compound, space group, case, method, remark, result
orthorhombic HfSiGe₂O₈, Cmmm, -, PET-OMAD-S (machine-learned potential), -, minimum optical phonon frequency ω_min at the Γ point (imaginary modes negative) 39.20 cm-1
trigonal Hg₂Cs₃F₉, P3̄m1, -, r2SCAN shifted to the HSE06 gap, -, calculated absorption onset energy minus bandgap 0.00 eV; direct absorption edge (α = 10 μm⁻¹) 0.70 eV; absorption coefficient at 589 nm from direct transitions 16 per μm; maximum theoretical PV efficiency for a 0.5-micrometer-thick absorber (direct absorption only) 12.7 %
Cu2Au3Al2, Immm, -, r2SCAN meta-GGA, -, ΔH_f -0.19 eV per atom
Pm-3m AuZn(111) on R-3m Sb2Te3(0001), -, -, r2SCAN+rVV10, -, minimum interfacial distance 2.72 Å; interface dipole (ID) 0.426 eV
CaRhAl5, P4/mmm, -, r2SCAN meta-GGA, -, density of electronic states at ε_F 0.30 per eV per atom
trigonal Ra₂PoBr₂, P3̄m1, -, r2SCAN+rVV10, -, closest Ra–Br contact distance 3.34 Å; closest Ra–Po contact distance 3.72 Å
Rb2LiPdBr6, R-3m, -, r2SCAN+rVV10, -, spontaneous magnetization 0.041 T; electron spin polarisation at ε_F 99 %
orthorhombic LuSmLa₂Ca₇O₉, Cmmm, -, r2SCAN0, 4f levels left out, calculated electronic band gap 0.00 eV
tetragonal PtPdNbTa, P4mm, -, r2SCAN meta-GGA, -, shear modulus G 62.5 GPa; Young's modulus 171 GPa; Poisson ratio (ν) 0.37; theoretical density 14.4 g/cc; K 223 GPa; universal anisotropy index (5G_V/G_R + K_V/K_R − 6) 5.7
amorphous Si2N2O, -, "Pd on Si's site, mean over sites", HSE06 hybrid DFT, this method failed its lab check in oxides; a learned potential made the glass, (+1/0) donor level below the conduction band 4.24 eV; (0/−1) acceptor level above the valence band 1.34 eV; (0/−1) acceptor level below the conduction band 3.35 eV; (−1/−2) double acceptor level above the valence band 2.13 eV; (−1/−2) double acceptor level below the conduction band 2.55 eV
In2Ge2O7, Fd-3m, Ge vacancy, r2SCAN with HSE06 band edges, -, no. of unpaired electrons for defect charge +3 3; no. of unpaired electrons for defect charge +2 0.00; no. of unpaired electrons for defect charge 0 0.00; no. of unpaired electrons for defect charge -2 0.00; no. of unpaired electrons for defect charge -4 0.00
rhombohedral VTaS₂Se₂, R3m, -, r2SCAN+D3(BJ), -, ΔH_f -1.02 eV per atom
cadmium(0001) on a nickel germanide (111) (MnP type) substrate, -, -, r2SCAN+rVV10, -, "work of separation W_sep 1.15 J/m2; effective work of adhesion min(W_sep, 2γ_metal) 0.92 J/m2; equilibrium contact angle 0 degrees; interface distance d_int 2.13 Å"
Fe3InSn5, P6/mmm, -, r2SCAN meta-GGA, -, ε_2^inter(3 eV) 13; ε_2^inter(5 eV) 6.8
tetragonal AlAuS₂, I4̄2d, -, DFT-LDA, -, minimum optical phonon frequency ω_min at the Γ point (imaginary modes negative) -31.08 cm-1
tetragonal PtRhW₂, P4/mmm, -, r2SCAN meta-GGA, -, W-site field-gradient asymmetry parameter 0.08; principal component of the electric field gradient at the rhodium site -4.87 ×10²¹ V/m²; Rh-site field-gradient asymmetry parameter 0.00
inverse weberite MnGaF₅·2H₂O, -, -, r2SCAN+U, -, principal component of the electric field gradient at the hydrogen site 3.76 ×10²¹ V/m²; H-site field-gradient asymmetry parameter 0.15; H quadrupolar coupling magnitude 0.260 MHz; position of the highest-frequency peak in the hydrogen NQR spectrum 0.204 MHz
cubic Zn₂Ag, Fd3̄m, -, r2SCAN meta-GGA, -, unscreened plasma frequency 6.36 eV; RMS Fermi velocity 11.5 ×10⁵ m/s; product of resistivity and mean free path 14.6 ×10⁻¹⁶ Ω m²
monoclinic NaZn₃H₂As₃O₁₂, C2/c, -, r2SCAN meta-GGA, -, principal component of the electric field gradient at the sodium site 1.93 ×10²¹ V/m²; Na-site field-gradient asymmetry parameter 0.25; Na quadrupolar coupling magnitude 4.85 MHz; position of the highest-frequency peak in the sodium NQR spectrum 2.45 MHz; principal component of the electric field gradient at the hydrogen site 1.17 ×10²¹ V/m²; H-site field-gradient asymmetry parameter 0.38
rhombohedral ScYAsTe, R3m, -, r2SCAN+rVV10, -, ε_2^inter(3 eV) 9.2; ε_2^inter(5 eV) 8.0
tetragonal Nb₃Ti, P4/mmm, -, r2SCAN meta-GGA, -, 400–700 nm absorption cross section per volume of a sphere in water in the small-particle limit 15 μm²/μm³; 700–1350 nm absorption cross section per volume of a sphere in water in the small-particle limit 3.5 μm²/μm³
Sr2Co2Ge2N, C2/m, -, r2SCAN meta-GGA, -, Bader volume averaged over Sr sites 18.4 Å³; Bader volume averaged over Co sites 14.6 Å³; Bader volume averaged over Ge sites 25.7 Å³; Bader volume averaged over N sites 14.2 Å³
B2 RuTa, Pm3̄m, at 1.5 GPa, r2SCAN meta-GGA, -, calculated electronic band gap 0.00 eV
CaZrGeO5, C2/c, "+1.6% biaxial strain in the (001) plane, other dimensions held", DFT (PBEsol), -, "minimum optical phonon frequency ω_min at the Γ point (imaginary modes negative) -31.70 cm-1; orientationally averaged electronic relative permittivity ε_r,∞ 3.927; directionally averaged long-wavelength refractive index 1.982"
ZrFe2CP, Cmcm, -, r2SCAN meta-GGA, -, stiffness coefficient c44 89.5 GPa; stiffness coefficient c55 126 GPa; stiffness coefficient c66 87.0 GPa
triclinic C₁₀H₁₀O₄S₂, P1̄, -, r2SCAN+rVV10, -, E_above_hull 164 meV per atom; energy of cohesion 4.89 eV per atom; theoretical density 1.72 g/cc
monoclinic TaSr₂N₃, C2/c, -, HSE06 hybrid DFT, -, calculated electronic band gap 3.52 eV
Al2SiO5, Pnnm, -, r2SCAN meta-GGA, -, average Bader charge of Al 2.60 e; average Bader charge of Si 3.33 e; average Bader charge of O -1.70 e
tetragonal PdLaGe₂Si, I4mm, +2% biaxial strain in the (100) plane, HISS, -, average volume per atom 19.7 Å³ per atom
Mg4Te3S, Pmn21, -, r2SCAN+rVV10, without LO-TO splitting, highest-frequency Γ mode without LO–TO splitting 326 cm-1
TaAu, P4/nmm, -, "r2SCAN, with independent particles", -, 365 nm k value of the film 2.64; real part of the film's complex refractive index at 365 nm 2.90
tetragonal SnTl₂La, P4/mmm, -, r2SCAN meta-GGA, -, ε_2^inter(3 eV) 9.8; ε_2^inter(5 eV) 5.9